Simulation summary

Calculations on tetragonal InU in P4/mmm, no. 123 with DFT-r2SCAN yield a calculated band gap E_g of 0.00 eV.